When Hg2 Sn2 Sr1 (space group C2/m) is calculated with r2SCAN meta-GGA, the interband ε2 (0.5 eV) is 32, the interband ε2 (0.75 eV) is 30, the interband ε2 (1 eV) is 29, the interband ε2 (1.25 eV) is 33, the interband ε2 (1.5 eV) is 35 and the interband ε2 (2 eV) is 26. We ran HSE06 hybrid DFT on Ca3La(CN2)2F5 (space group Cm) and found that its formation energy is -2.42 eV/atom. When CaAl4Te7 (space group Pmn21) is calculated with r2SCAN+rVV10, the rms displacement along one axis at 0 K (Ca) is 0.064 Å, the rms displacement along one axis at 0 K (Al) is 0.055 Å and the rms displacement along one axis at 0 K (Te) is 0.043 Å. We ran r2SCAN meta-GGA on Ge1 Mn1 Sr8 (space group P4/nmm) (wavelength: 555, thickness: 10) and found that its redness a* is -1, its yellowness b* is 5, its chroma C* is 5, its share of sunlight that a flat surface absorbs is 47 %, its transmittance of daylight through a film 10 nm thick is 50 % and its width of the hyperbolic range of photon energy is 0.00 eV. We ran HSE06 hybrid DFT on InN (space group F-43m) (-1.2% uniaxial strain along [111]) and found that its calculated smallest direct gap is 0.463 eV. When unstrained InN (zincblende, F-43m) is measured, the band gap is 0.61 eV (direct). When F2 Mg5 O8 Si2 (space group P21/c) is calculated with r2SCAN meta-GGA, the rms displacement along one axis at 298 K (Mg) is 0.072 Å, the rms displacement along one axis at 298 K (Si) is 0.059 Å, the rms displacement along one axis at 298 K (O) is 0.072 Å and the rms displacement along one axis at 298 K (F) is 0.086 Å. We ran r2SCAN meta-GGA on K1 Nb3 O8 (space group Cmcm) and found that its mean surface energy of the equilibrium shape is 0.46 J/m², its share of the equilibrium shape on its main form of face is 54 %, its flatness of the equilibrium shape is 3.02, its elongation of the equilibrium shape is 1.06, its sphericity of the equilibrium shape is 0.76 and its formation energy of a 5 nm particle is -2.784 eV per atom. We ran r2SCAN+rVV10 with HSE06 band edges on rhombohedral MoS2 (0001) deposited on Ag2MoO4 (111) and found that its valence offset (film less substrate) is -0.08 eV and its conduction offset (film less substrate) is -2.16 eV. When Hf1 Mo4 Sc1 (space group F-43m) is calculated with r2SCAN meta-GGA, the lattice constant a is 7.554 Å, the density is 9.356 g/cm³ and the mean distance to the nearest neighbour is 2.822 Å. When Cr2 F12 Mg1 (space group P-1) is calculated with r2SCAN+U+rVV10 shifted to the HSE06 gap, the calculated onset above band gap is 0.08 eV, the onset of direct absorption at 10 per μm is 4.35 eV, the direct absorption at 589 nm is 0.00 per μm and the efficiency of an ideal solar cell 0.5 μm thick by direct absorption is 6.0 %. We ran r2SCAN meta-GGA on B2 Ir3 Mg1 (space group P6/mmm) (remark: metallic, and in good metals electrons carry most of the heat) and found that its bulk over shear modulus is 1.98, its longitudinal sound speed is 5.65 km/s, its transverse sound speed is 3.10 km/s, its mean sound speed is 3.46 km/s, its Debye temperature is 440 K and its minimum lattice thermal conductivity is 1.2 W/(m K). We ran r2SCAN with HSE06 band edges on a N interstitial in N2 O3 Ti3 (space group Cmcm) (reservoirs: phases into which the host would decompose) (remark: further charges may be stable) and found that its formation energy with Fermi level in mid gap is 2.32 eV. We ran Slack's formula on r2SCAN+rVV10's elastic constants on rock salt SrSe and found that its lattice thermal conductivity at 300 K by Slack's formula is 18.0 W/(m K). We ran r2SCAN meta-GGA on Ag6InO8(NO3) (space group Fmm2) and found that its density is 6.53 g/cm³. We ran r2SCAN+rVV10 on Hg5Te4S (space group R3m) and found that its states at the Fermi level is 0.024 per eV per atom. We ran HSE06 hybrid DFT on a complex of a F substitutional on O and the H interstitial in O4 Si1 Zr1 (space group I41/amd) and found that its binding energy (positive if they attract) (Fermi level at the valence band's top) is -0.23 eV, its binding energy (positive if they attract) (Fermi level at mid-gap) is -0.23 eV and its binding energy (positive if they attract) (between neutral defects) is 3.44 eV. We ran r2SCAN meta-GGA on Ga3 Mg1 Pd4 Y2 (space group P-4m2) and found that its plasma frequency is 4.48 eV, its rms Fermi velocity is 5.39 ×10⁵ m/s, its resistivity times mean free path is 13.7 ×10⁻¹⁶ Ω m², its lowest plasma frequency is 4.17 eV, its highest plasma frequency is 4.64 eV and its resistivity times mean free path along best axis is 12.3 ×10⁻¹⁶ Ω m². When Mn1 O3 Sc1 (space group P21/c) is calculated with r2SCAN+U, the calculated band gap is 1.02 eV. When Dy1 O2 Rb1 (space group R-3m) (evaluated at temperature T = 300 K) is calculated with r2SCAN meta-GGA, the median speed (heat carriers along the best direction) is 1.9 km/s and the median lifetime (heat carriers along the best direction) is 8.1 ps. When Cs1 Gd1 Se3 Zn1 (space group Cmcm) (evaluated at temperature T = 300 K) is calculated with r2SCAN+rVV10, the median speed (heat carriers along the best direction) is 1.3 km/s and the median lifetime (heat carriers along the best direction) is 10 ps. When Mg2 N3 Ta1 (space group Cmc21) is calculated with G0W0@r2SCAN (with r2SCAN's spin-orbit coupling added), the calculated least direct gap by G0W0 with spin-orbit coupling is 4.80 eV and the calculated excess of the least direct gap over the band gap by G0W0 with spin-orbit coupling is 0.19 eV. We ran a learned potential on amorphous silicon lanthanum oxide (La/(Si+La) = 0.36) and found that its density is 3.840 g/cm³, its number density is 67.13 atoms/nm³ and its mean coordination of the cations is 5.105. We ran r2SCAN+U on Ca2 Mo1 O6 Zr1 (space group P-1) (remark: has imaginary modes; without LO-TO splitting) and found that its highest zone-center phonon is 794 cm-1. We ran HSE06 hybrid DFT on a Zr substitutional on Tb in Al1 Se5 Sr2 Tb1 (space group Cmc21) (remark: further charges may be stable; 4f levels left out) and found that its transition level above valence band (+1/0) is 1.95 eV and its transition level below conduction band (+1/0) is 0.51 eV. We ran r2SCAN meta-GGA on chalcopyrite CuAlS2 (evaluated at temperature T = 300 K) and found that its median free path (heat carriers) is 310 nm, its median speed (heat carriers) is 3.2 km/s and its median lifetime (heat carriers) is 82 ps. We ran r2SCAN meta-GGA on Ca5 Ir3 O12 (space group P-62m) and found that its Curie Weiss temperature is -104 K. When As1 La1 O4 (space group I41/a) is calculated with r2SCANh, the formation energy is -2.63 eV/atom. Experiment gives As1 La1 O4 (P21/c) a formation enthalpy of -1556.9 kJ/mol, or -2.6894 eV/atom (298 K). When Au1 Ta2 W1 (space group Cmmm) is calculated with r2SCAN meta-GGA, the permittivity at 633 nm (ε1) is -2.2 and the permittivity at 633 nm (ε2) is 24. We ran r2SCAN + spin-orbit coupling on hole carriers in cryolite-type Na3GaF6 (remark: The holes are so heavy that they may hop rather than move in bands, which the calculation assumes) and found that its Seebeck coefficient at 300 K (doping 1e+18 per cm³) is 837 μV/K, its Seebeck coefficient at 300 K (doping 1e+19 per cm³) is 639 μV/K, its Seebeck coefficient at 300 K (doping 1e+20 per cm³) is 440 μV/K and its Seebeck coefficient at 300 K (doping 1e+21 per cm³) is 241 μV/K. We ran r2SCAN+U shifted to the HSE06 gap on Co1 Mg1 O5 P1 (space group P-1) and found that its refractive index at 589 nm (at 32° from a) is 1.78, its refractive index at 589 nm (at 23° from b) is 1.81 and its refractive index at 589 nm (along c) is 2.36. When the (221) surface of BaHg (space group Pm-3m) is calculated with r2SCAN meta-GGA, the work function is 2.42 eV. We ran r2SCAN meta-GGA on P1 Ru1 Sr1 Zn1 (space group P4/nmm) and found that its resistivity times mean free path along worst axis is 104 ×10⁻¹⁶ Ω m².